Calculated properties

[DFT (r2SCAN)] MnIn₂IO₈ in Cmmm: average QTAIM charge of Mn = 1.86 e, average QTAIM charge of In = 2.05 e, average QTAIM charge of I = 3.67 e, average QTAIM charge of O = -1.20 e
[DFT-PBEsol] Mg₂HgSSe₂ in P3m1: electron effective mass = 0.09 mₑ
[HSE06 with spin–orbit coupling] GaAlO2 in R-3m, holes: Seebeck coefficient α for a doping density of 1e+18/cm³ at 300 K = 207 uV/K, Seebeck coefficient α for a doping density of 1e+19/cm³ at 300 K = 168 uV/K, Seebeck coefficient α for a doping density of 1e+20/cm³ at 300 K = 31 uV/K
[r²SCAN+rVV10] C₁₆H₁₄ClNO in P2₁: n(N 2p) per atom summed over filled states = 3.2, mean energy of the filled nitrogen 2p states measured from the valence band edge = -4.28 eV, n(Cl 3p) per atom summed over filled states = 5.1, mean energy of the filled chlorine 3p states measured from the valence band edge = -3.28 eV
[r²SCAN+rVV10] a-Ge–Sb–Te–Se (14 at.% Ge, 43 at.% Sb, 17 at.% Te and 26 at.% Se) (remark: a learned potential made the glass): volumetric mass density = 5.604 g/cm3, Young's modulus of elasticity = 26.800 GPa, CN_avg = 2.807, mean nearest-neighbour bond distance = 2.731 Å, formation energy per atom (E_form) = -0.029 eV/atom
[r²SCAN+rVV10] CsScIn₂Br₆ in P2₁/c: Sc quadrupolar coupling magnitude = 4.04 MHz, highest Sc NQR frequency = 0.827 MHz, EFG V_zz (In) = 2.75 ×10²¹ V/m², EFG asymmetry parameter η at the In site = 0.13, In quadrupolar coupling magnitude = 51.3 MHz, highest In NQR frequency = 8.53 MHz
[DFT (r2SCAN)] Cr2Ag2SbS6 in C2/m: volume = 23 Å^3/atom
[HSE06 with spin–orbit coupling] BaGaTaO₅ in C2/c, hole carriers: Seebeck coefficient α for a doping density of 1e+18/cm³ at 600 K = 779 uV/K, Seebeck coefficient α for a doping density of 1e+19/cm³ at 600 K = 581 uV/K, Seebeck coefficient α for a doping density of 1e+20/cm³ at 600 K = 383 uV/K, Seebeck coefficient α for a doping density of 1e+21/cm³ at 600 K = 189 uV/K